First-principles data

Within r2SCAN, InIrSr₃ in Pmmn is found to have a width of hyperbolic range of 0.00 eV and a mean interband ε2 from 800 to 2500 nm of 25.

Al₃Au₄La₂ in Cmce was studied in r2SCAN, where its width of hyperbolic range equals 0.00 eV and its mean interband ε2 from 800 to 2500 nm equals 55.

Within r2SCAN, Y4Pd3Cu in Pmm2 is found to have a width of hyperbolic range of 0.00 eV and a mean interband ε2 from 800 to 2500 nm of 32.

Within r2SCAN, Pt2CuZn3 in P-3m1 is found to have a width of hyperbolic range of 0.00 eV and a mean interband ε2 from 800 to 2500 nm of 43.

Within r²SCAN+rVV10, RbIBr₃ in Pmmn is found to have a width of hyperbolic range of 2.83 eV and a mean interband ε2 from 800 to 2500 nm of 0.13.

Zr₅HfP₆ in C2/m was studied in r2SCAN, where its width of hyperbolic range equals 0.00 eV and its mean interband ε2 from 800 to 2500 nm equals 15.

Mg12ZnGa3 in P4/mmm was studied in r2SCAN, where its width of hyperbolic range equals 0.00 eV and its mean interband ε2 from 800 to 2500 nm equals 49.

Within r2SCAN, Ga₄AgSc in Immm is found to have a width of hyperbolic range of 0.00 eV and a mean interband ε2 from 800 to 2500 nm of 46.

Within r2SCAN, AlIn₄Sr₅ in P4/mmm is found to have a width of hyperbolic range of 0.00 eV and a mean interband ε2 from 800 to 2500 nm of 15.

Within r2SCAN, Hf₆N₅ in C2/m is found to have a width of hyperbolic range of 0.00 eV and a mean interband ε2 from 800 to 2500 nm of 41.

Within r2SCAN, Sn₃CuLa in Cmmm is found to have a width of hyperbolic range of 0.00 eV and a mean interband ε2 from 800 to 2500 nm of 40.

AgPd₃Ca₄ in Pmm2 was studied in r2SCAN, where its width of hyperbolic range equals 0.00 eV and its mean interband ε2 from 800 to 2500 nm equals 25.

Within r2SCAN, Zn₄Sc₅Y in P4/mmm is found to have a width of hyperbolic range of 0.00 eV and a mean interband ε2 from 800 to 2500 nm of 25.

Rh₉WSc₂ in P4/mmm was studied in r2SCAN, where its width of hyperbolic range equals 0.00 eV and its mean interband ε2 from 800 to 2500 nm equals 56.

Within r2SCAN, MgCa₁₂Ba₃ in P4/mmm is found to have a width of hyperbolic range of 0.00 eV and a mean interband ε2 from 800 to 2500 nm of 29.

Hf in P6₃/mmc was studied in r2SCAN, where its width of hyperbolic range equals 0.00 eV and its mean interband ε2 from 800 to 2500 nm equals 40.

Within r2SCAN, Cu₂SrBaGe₂ in P3̄m1 is found to have a width of hyperbolic range of 0.16 eV and a mean interband ε2 from 800 to 2500 nm of 16.

Sr5Zn4 in C2/m was studied in r2SCAN, where its width of hyperbolic range equals 0.00 eV and its mean interband ε2 from 800 to 2500 nm equals 34.

Within r2SCAN, Sc4CSe3 in I4/mmm is found to have a width of hyperbolic range of 0.00 eV and a mean interband ε2 from 800 to 2500 nm of 6.4.